Calculated properties

We ran DFT (r2SCAN) on La₂MnO₂Se₂ [P4̄m2] and found that its magnetic moment per atom is 0.00 Bohr magnetons per atom.
When Fe₂Co₂Al₃Si [P4/mmm] (4:4 superlattice) is calculated with DFT-PBEsol, the heat of formation is -0.55 eV/atom.